DFT results

When SnPt₃Se₈ (tin platinum selenide) (space group No. 12) (+3.38% shear strain between [010] and [100]) is calculated with r2SCAN+D3(BJ), the ⟨d_NN⟩ is 2.529 Å, the shortest center-to-vertex distance in the Se coordination polyhedron is 2.515 Å and the maximum first-shell bond length around selenium is 2.694 Å.
We ran PBEsol on a (101̄0)-oriented surface of YAu₄Zn₃ intermetallic (space group No. 166) (3.8 Å film) and found that its ⟨d_NN⟩ is 2.635 Å, its slab thickness between the outermost nuclei is 3.831 Å and its shortest interatomic distance is 2.548 Å.
We ran r2SCAN on SrI2 (space group P-62m) (on the lattice of BaI2) and found that its ⟨d_NN⟩ is 3.560 Å and its average Sr-site bond length (9 nearest neighbors) is 3.674 Å.
When MnFe₂Si (manganese iron silicide) (space group No. 225) (+1.5% uniaxial strain along [001], other dimensions held) is calculated with PBEsol, the ⟨d_NN⟩ is 2.402 Å, the shortest center-to-vertex distance in the Si coordination polyhedron is 2.402 Å and the maximum first-shell bond length around silicon is 2.402 Å.